Li9Sr2Cu2N5 in Cmmm (temperature: 300) was studied in r²SCAN, where its isotopically pure average lattice thermal conductivity at room temperature (r2SCAN, BTE) equals 6.76 W/mK, its four-phonon (4ph) share of scattering among the phonons responsible for heat transport at room temperature from the Peierls–Boltzmann equation in r2SCAN equals 13 % and its phonon mean free path at which the normalized cumulative κL reaches 0.5 (BTE with r2SCAN, T = 300 K) equals 12.2 nm.
Within r²SCAN, LiYbAlF6 in P-31c is found to have an isotopically pure average lattice thermal conductivity at room temperature (r2SCAN, BTE) of 2.72 W/mK and a four-phonon (4ph) share of scattering among the phonons responsible for heat transport at room temperature from the Peierls–Boltzmann equation in r2SCAN of 10 %.
LiCu2VS4 in P-42m (temperature: 300) was studied in r²SCAN, where its isotopically pure average lattice thermal conductivity at room temperature (r2SCAN, BTE) equals 5.80 W/mK, its four-phonon (4ph) share of scattering among the phonons responsible for heat transport at room temperature from the Peierls–Boltzmann equation in r2SCAN equals 14 % and its phonon mean free path at which the normalized cumulative κL reaches 0.5 (BTE with r2SCAN, T = 300 K) equals 39.7 nm.
Within r²SCAN, lithium niobite (LiNbO2) is found to have an isotopically pure average lattice thermal conductivity at room temperature (r2SCAN, BTE) of 20.48 W/mK and a four-phonon (4ph) share of scattering among the phonons responsible for heat transport at room temperature from the Peierls–Boltzmann equation in r2SCAN of 15 %.